We ran PET-OMat-S (machine-learned potential) on Mg2SeTe (I-42d) (+0.75% biaxial strain in the (100) plane) and found that its energy difference ΔE with respect to the unstrained lattice is 0.467 meV atom⁻¹ and its direction-averaged in-plane stress σip (positive for tension) is 0.305 GPa.
When BaLaPd2P2 (P-3m1) (-3.6% biaxial strain in the (0001) plane, other dimensions held) is calculated with SevenNet-l3i5 (machine-learned potential), the energy difference ΔE with respect to the unstrained lattice is 45.29 meV atom⁻¹ and the direction-averaged in-plane stress σip (positive for tension) is -9.892 GPa.
We ran PET-OMat-S (machine-learned potential) on Nb2CuCS2 (P3m1) (-1.5% biaxial strain in the (11-20) plane, other dimensions held) and found that its energy difference ΔE with respect to the unstrained lattice is 8.028 meV atom⁻¹ and its direction-averaged in-plane stress σip (positive for tension) is -5.925 GPa.
We ran Stillinger-Weber (force field) on Zn2SSe (R3m) (-1% biaxial strain in the (0001) plane) and found that its energy difference ΔE with respect to the unstrained lattice is 1.847 meV atom⁻¹ and its direction-averaged in-plane stress σip (positive for tension) is -1.418 GPa.
When CsAcTeSe (R3m) (+1% uniaxial strain along [11-20]) is calculated with GGA-PBEsol, the energy difference ΔE with respect to the unstrained lattice is 0.463 meV atom⁻¹ and the uniaxial stress σ (positive in tension) is 0.363 GPa.
We ran r²SCAN on Ga2AlN3 (I-4m2) (+1.6% uniaxial strain along [110], other dimensions held) and found that its energy difference ΔE with respect to the unstrained lattice is 2.416 meV atom⁻¹ and its uniaxial stress σ (positive in tension) is 4.633 GPa.
When ThSi2-type YSi2 (I41/amd) (-3% uniaxial strain along [100]) is calculated with r²SCAN (remark: doubtful), the energy difference ΔE with respect to the unstrained lattice is 2.621 meV atom⁻¹.
When Nb3CrC4 (Pm-3m) (+2% biaxial strain in the (001) plane) is calculated with PET-OMat-S (machine-learned potential), the energy difference ΔE with respect to the unstrained lattice is 16.06 meV atom⁻¹ and the direction-averaged in-plane stress σip (positive for tension) is 11.07 GPa.
We ran r²SCAN on GaAlS3 (Cc) (+1.5% uniaxial strain along [001]) and found that its energy difference ΔE with respect to the unstrained lattice is 1.303 meV atom⁻¹ and its uniaxial stress σ (positive in tension) is 1.287 GPa.
When AuS2Cl (C2221) (+0.5% uniaxial strain along [100]) is calculated with PET-OMAD-S+D3(BJ) (machine-learned potential) (remark: doubtful: it relaxed to a cell whose proportions differ from the given one's by over 8%), the energy difference ΔE with respect to the unstrained lattice is 0.192 meV atom⁻¹ and the uniaxial stress σ (positive in tension) is 0.554 GPa.
We ran MACE-MPA-0 (machine-learned potential) on BeZnSeTe (R3m) (+1.5% uniaxial strain along [1-100]) and found that its energy difference ΔE with respect to the unstrained lattice is 1.447 meV atom⁻¹ and its uniaxial stress σ (positive in tension) is 1.334 GPa.
When HgCl2 (Pnma) (+4.5% biaxial strain in the (100) plane, other dimensions held) is calculated with r2SCAN+D3(BJ), the energy difference ΔE with respect to the unstrained lattice is 8.862 meV atom⁻¹ and the direction-averaged in-plane stress σip (positive for tension) is 1.195 GPa.